compound  symmetry  case  theory  result  expt.
Y2V4Zn3N3  C2/c  -  r2SCAN  E$_{hull}$ 64 meV per atom; cohesive energy E$_{c}$ 4.75 eV atom⁻¹; total DOS at the Fermi energy 0.37 per eV per atom; bare Sommerfeld coefficient 10.3 mJ/(mol K²); ρ$_{calc}$ 6.35 g cm⁻³  -
Sn$_{4}$RhNiBa$_{2}$  Amm2  -  r2SCAN  E$_{hull}$ 16 meV per atom; cohesive energy E$_{c}$ 4.01 eV atom⁻¹; total DOS at the Fermi energy 0.46 per eV per atom; bare Sommerfeld coefficient 8.56 mJ/(mol K²); ρ$_{calc}$ 7.15 g cm⁻³; formation energy with SOC -0.607 eV atom⁻¹  -
CdErCsTe$_{3}$  Cmcm  -  r2SCAN+rVV10  entropy of lattice vibrations at 50 K 64.8 J/(mol K); entropy of lattice vibrations at 100 K 142.2 J/(mol K); entropy of lattice vibrations at 200 K 237.0 J/(mol K); entropy of lattice vibrations at 298 K 295.2 J/(mol K); entropy of lattice vibrations at 600 K 399.0 J/(mol K); entropy of lattice vibrations at 1000 K 475.2 J/(mol K)  -
Zn$_{2}$PtTi  F$\bar{4}$3m  -  r2SCAN  E$_{hull}$ 10 meV per atom; cohesive energy E$_{c}$ 3.93 eV atom⁻¹; total DOS at the Fermi energy 0.38 per eV per atom; bare Sommerfeld coefficient 3.60 mJ/(mol K²); ρ$_{calc}$ 10.67 g cm⁻³; formation energy with SOC -0.593 eV atom⁻¹  -
PtRh$_{3}$La$_{2}$P$_{4}$  P$\bar{4}$m2  -  r2SCAN  E$_{hull}$ 39 meV per atom; cohesive energy E$_{c}$ 5.55 eV atom⁻¹; total DOS at the Fermi energy 0.45 per eV per atom; bare Sommerfeld coefficient 10.6 mJ/(mol K²); ρ$_{calc}$ 8.74 g cm⁻³; formation energy with SOC -1.201 eV atom⁻¹  -
HfMnGa  P63/mmc  -  r2SCAN  E$_{hull}$ 8 meV per atom; cohesive energy E$_{c}$ 4.54 eV atom⁻¹; total DOS at the Fermi energy 0.41 per eV per atom; bare Sommerfeld coefficient 2.88 mJ/(mol K²); ρ$_{calc}$ 9.97 g cm⁻³; formation energy with SOC -0.399 eV atom⁻¹  -
Zr4N  Cmce  -  r2SCAN  constant-volume heat capacity at 50 K 26.0 J/(mol K); constant-volume heat capacity at 100 K 66.5 J/(mol K); constant-volume heat capacity at 200 K 98.5 J/(mol K); constant-volume heat capacity at 298 K 110.5 J/(mol K); constant-volume heat capacity at 600 K 120.5 J/(mol K); constant-volume heat capacity at 1000 K 123.0 J/(mol K)  -
Sc$_{2}$H$_{4}$S  R$\bar{3}$m  -  r2SCAN  E$_{hull}$ 8 meV per atom; cohesive energy E$_{c}$ 3.91 eV atom⁻¹; total DOS at the Fermi energy 0.007 per eV per atom; bare Sommerfeld coefficient 0.112 mJ/(mol K²); ρ$_{calc}$ 3.12 g cm⁻³  -
La$_{3}$Ge$_{5}$  Cmcm  -  r2SCAN  E$_{hull}$ 50 meV per atom; cohesive energy E$_{c}$ 4.70 eV atom⁻¹; total DOS at the Fermi energy 0.65 per eV per atom; bare Sommerfeld coefficient 12.16 mJ/(mol K²); ρ$_{calc}$ 6.76 g cm⁻³  -
AuCu$_{6}$Si$_{2}$  C2/m  -  r2SCAN  E$_{hull}$ 72 meV per atom; cohesive energy E$_{c}$ 4.01 eV atom⁻¹; total DOS at the Fermi energy 0.25 per eV per atom; bare Sommerfeld coefficient 5.22 mJ/(mol K²); ρ$_{calc}$ 9.01 g cm⁻³; formation energy with SOC -0.001 eV atom⁻¹  -
α-chromium metal (Cr)  -  (001) biaxial strain, ε = -0.5%  PBEsol+DMFT  Sommerfeld coefficient γ 1.870 mJ/(mol K²)  unstrained Cr (bcc, Im-3m): Sommerfeld coefficient 1.4 mJ/(mol K²)
Co2Cu4AgMg  Pmm2  -  PBEsol+DMFT  Sommerfeld coefficient γ 64.016 mJ/(mol K²)  -
Ag$_{2}$I$_{2}$Cl$_{5}$  C2/m  -  r2SCAN+rVV10  E$_{hull}$ 92 meV per atom; cohesive energy E$_{c}$ 2.14 eV atom⁻¹; total DOS at the Fermi energy 0.39 per eV per atom; bare Sommerfeld coefficient 8.28 mJ/(mol K²); ρ$_{calc}$ 3.75 g cm⁻³; formation energy with SOC -0.382 eV atom⁻¹  -
MnBa$_{2}$O$_{3}$  C2/c  -  r2SCAN+U  constant-volume heat capacity at 50 K 38.4 J/(mol K); constant-volume heat capacity at 100 K 79.8 J/(mol K); constant-volume heat capacity at 200 K 118.2 J/(mol K); constant-volume heat capacity at 298 K 133.2 J/(mol K); constant-volume heat capacity at 600 K 145.2 J/(mol K); constant-volume heat capacity at 1000 K 148.2 J/(mol K)  -
FeCd$_{2}$GeO$_{4}$  P1  -  r2SCAN+U  entropy of lattice vibrations at 50 K 27.2 J/(mol K); entropy of lattice vibrations at 100 K 76.0 J/(mol K); entropy of lattice vibrations at 200 K 158.4 J/(mol K); entropy of lattice vibrations at 298 K 220.0 J/(mol K); entropy of lattice vibrations at 600 K 345.6 J/(mol K); entropy of lattice vibrations at 1000 K 444.0 J/(mol K)  -
Co$_{2}$SrGeO$_{6}$  P6$_{3}$/m  -  PET-MAD, harmonic, at constant volume, on a structure that the potential relaxed and DFT didn't  harmonic heat capacity at 298 K by a learned potential 179 J/(mol K)  -